First-principles data

DFT (r2SCAN) gives Na$_4$Si$_5$N$_8$ (space group P2$_1$2$_1$2) a magnetic moment per formula unit of 0.00 μB. DFT (r2SCAN) predicts that EuNi$_2$Sb$_2$ (space group I4/mmm) has a net magnetic moment of 0.00 μB/formula unit.